Calculated properties

Compound	Symmetry	Theory	Result
Ga₄Ir₂ScY	Amm2, orthorhombic	r²SCAN	number of electrons in occupied 4s states per Ga atom 1.1; EF-referenced center of mass of the occupied Ga 4s partial DOS -6.92 eV; number of electrons in occupied 4p states per Ga atom 2.2; EF-referenced center of mass of the occupied Ga 4p partial DOS -3.30 eV
Mg₂Sb	I4/mmm, tetragonal	r²SCAN	number of electrons in occupied 5s states per Sb atom 1.8; EF-referenced center of mass of the occupied Sb 5s partial DOS -9.81 eV; number of electrons in occupied 5p states per Sb atom 4.8; EF-referenced center of mass of the occupied Sb 5p partial DOS -3.09 eV
AgBr₅Pb₂	C2/c, monoclinic	r2SCAN+rVV10	number of electrons in occupied 4d states per Ag atom 9.9; barycentre of the filled part of the Ag 4d band referenced to the valence band edge Ev -2.55 eV; number of electrons in occupied 6s states per Pb atom 2.0; barycentre of the filled part of the Pb 6s band referenced to the valence band edge Ev -7.50 eV; number of electrons in occupied 6p states per Pb atom 1.3; number of electrons in occupied 4p states per Br atom 5.4
N₃Sc₂Y	P3̄m1, trigonal	r²SCAN	number of electrons in occupied 4d states per Y atom 1.5; barycentre of the filled part of the Y 4d band referenced to the valence band edge Ev -2.46 eV; number of electrons in occupied 3d states per Sc atom 1.4; barycentre of the filled part of the Sc 3d band referenced to the valence band edge Ev -2.33 eV; number of electrons in occupied 2p states per N atom 4.2; barycentre of the filled part of the N 2p band referenced to the valence band edge Ev -2.26 eV